Simulation summary

| Compound | Symmetry | Case | Functional | Frequency at which the normalised accumulated lattice thermal conductivity reaches 50% [cm^-1] | Frequency at which the normalised accumulated lattice thermal conductivity reaches 90% [cm^-1] |
|---|---|---|---|---|---|
| Ba6PtS5 | #12 | at 300 K | r2SCAN+rVV10 | 30 | 89 |
| Ca2NiMnO6 | #149 | at 300 K | r2SCAN+U | 115 | 222 |
| MgSnTeO6 | #163 | at 600 K | r2SCAN | 95 | 225 |
| CeMo6S8 | #148 | at 300 K | r2SCAN | 48 | 121 |
| SbOF3 | #2 | at 300 K | r2SCAN+rVV10 | 31 | 187 |
| CuMn(PO4)2 | P21/m | at 600 K | r2SCAN+U | 73 | 351 |
| TaS3 | #11 | at 300 K | r2SCAN+rVV10 | 36 | 120 |
| Mg3NiO4 | #65 | at 600 K | r2SCAN+U | 106 | 366 |